Dy3Sc8Ni4 (space group Fm-3m, No. 225) / DFT-PBE / formation energy -0.18 eV/atom
Sc4Rh2PtSn (space group R-3m), 119Sn Mössbauer spectrum / DFT (r2SCAN) / isomer shift against CaSnO3 or SnO2 (Sn) 1.86 mm/s / quadrupole splitting (Sn) 0.09 mm/s / field gradient Vzz (Sn) -1.14 ×10²¹ V/m² / field gradient's asymmetry (Sn) 0.00
PtO2 on InSe / r2SCAN+rVV10 / binding energy 14.0 meV/Å² / spacing 3.01 Å / interface dipole 0.138 eV
CuP15 (space group P-1) / r2SCAN+rVV10 / calculated band gap 1.29 eV
InAlMo2O8 (space group P-3m1), +1% biaxial strain in the (0001) plane / DFT-PBEsol / lowest optical phonon at the zone centre (negative if imaginary) 25.54 cm⁻¹ / mean electronic relative permittivity 3.681 / long-wavelength refractive index (mean over directions) 1.919 / birefringence (extraordinary less ordinary index) -0.105
Ca5Al2Si2N8 (space group Pbcn, No. 60), T/K = 600 / DFT (r2SCAN) / lattice thermal conductivity 2.8 W/(m K) / isotopically pure lattice thermal conductivity 2.8 W/(m K) / lattice thermal conductivity in 100 nm grains 2.4 W/(m K) / lattice thermal diffusivity 0.96 mm²/s / isochoric heat capacity 2.90 MJ/(m³ K) / heat capacity weighted anharmonic linewidth percent of frequency 3.7
La2Ir2Ga(1 1 -1) surface (space group C2/c, No. 15) / the study of adsorption in HSE06+D4 (starting from r2SCAN's structures) / adsorption energy of H by HSE06+D4 -0.90 eV / adsorption energy of S by HSE06+D4 -3.24 eV / adsorption energy of H less that of S by HSE06+D4 2.34 eV
scandium iodate (space group R-3, No. 148) / r2SCAN+rVV10 / bulk over shear modulus 1.91 / longitudinal sound speed 3.78 km/s / transverse sound speed 2.10 km/s / mean sound speed 2.34 km/s / Debye temperature 285 K / minimum lattice thermal conductivity 0.74 W/(m K)
Na3OsO4(OH)2 (space group P21/m, No. 11) / r2SCAN and HSE06 / electronic permittivity 2.98 / ionic permittivity 4.94 / refractive index 1.73 / birefringence 0.097 / reflectance below the gap 0.071 / electronic polarisability 13.0 Å³ per formula unit
Y6CO3N2 (space group C2/m) / DFT (r2SCAN) / shear modulus 110 GPa / Young's modulus 266 GPa / Poisson ratio 0.22 / density 5.92 g/cm³ / hydrostatic bulk modulus 156 GPa / universal anisotropy index 0.02
Ca4Mg3H14 (space group P-62m, No. 189) / DFT (r2SCAN) / strongest infrared line 557 cm-1 / strongest infrared line's intensity 17585 km/mol / total infrared intensity 40669 km/mol / highest polar longitudinal frequency 1540 cm-1
Al2STeSe (space group Cc, No. 9) / DFT-PBEsol / static dielectric constant 9.4
Y2CF2 (space group P-3m1, No. 164) / DD-RSH-CAM with spin-orbit coupling / calculated band gap 2.30 eV
ScInCrF6 (space group C2, No. 5) / r2SCAN+U and HSE06 / largest clamped film e31f 0.35 C/m² / largest harvesting figure 1.2 GPa
Ti4Ru7Sb6 (space group Im-3m, No. 229) / DFT (r2SCAN) / mean Bader basin volume (Ti) 11.3 Å³ / mean Bader basin volume (Ru) 18.1 Å³ / mean Bader basin volume (Sb) 20.3 Å³
Ba2La2Se5 (space group Cmce, No. 64) / r2SCAN+rVV10 / rms displacement at 298 K (Ba, a) 0.089 Å / rms displacement at 298 K (Ba, b) 0.110 Å / rms displacement at 298 K (Ba, c) 0.110 Å / rms displacement at 298 K (La, a) 0.100 Å / rms displacement at 298 K (La, b) 0.091 Å / rms displacement at 298 K (La, c) 0.089 Å
Mn2Ni3Rh3 (space group Pmmm) / DFT (r2SCAN) / states at the Fermi level per eV per atom of its element (Mn 3d) 0.42 / states at the Fermi level per eV per atom of its element (Ni 3d) 0.64 / states at the Fermi level per eV per atom of its element (Rh 4d) 1.12
Zn2GeSiAs4 (space group I-4) / r2SCAN's bands fitted to HSE06's (with spin-orbit coupling) / band gap of the bands used, in HSE06 with spin-orbit coupling 1.33 eV
Pd2AgAu (space group P4/mmm, No. 123) / DFT (r2SCAN) / colour CIELAB (L*) 79 / colour CIELAB (a*) 0.00 / colour CIELAB (b*) 3 / colour CIELAB (C*) 3
Rh2TiIn (space group C2/m, No. 12) / DFT (r2SCAN) / density 9.82 g/cm³ / cohesive energy 5.22 eV/atom / states at Fermi level 0.268 per eV per atom
PdPtAgGa (space group I4/mmm, No. 139) / HISS (remark: without LO-TO splitting) / highest zone-center phonon 228 cm-1
Ba3Pt2 (space group R-3m, No. 166) / r2SCAN+rVV10 / plasma frequency 2.54 eV / rms Fermi velocity 5.29 ×10⁵ m/s / resistivity times mean free path 40.7 ×10⁻¹⁶ Ω m² / lowest plasma frequency 2.51 eV / highest plasma frequency 2.56 eV / resistivity times mean free path along best axis 40.6 ×10⁻¹⁶ Ω m²
CsPbAsBr6 (space group P312) / r2SCAN+rVV10 / hole mass (in the ab plane) 11 m_e / hole mass (along c) 15 m_e
Cr5Fe (space group Cmmm, No. 65) / DFT (r2SCAN) / mean Bader basin volume (Cr) 12.3 Å³ / mean Bader basin volume (Fe) 13.6 Å³